Task: estimate the PBEsol+DMFT result for ScPt2Ni [I4/mmm].
Answer: electronic specific heat coefficient 31.064 mJ/(mol K²)